First-principles data

- NaTl3Np3S8 (space group #166): r2SCAN+rVV10 sulfur 3p occupation number per atom 4.5, barycentre of the filled part of the S 3p band referenced to the valence band edge E_v -2.07 eV
- NiTiF6 (space group #225): r2SCAN+U ρ_calc 3.18 g/cm³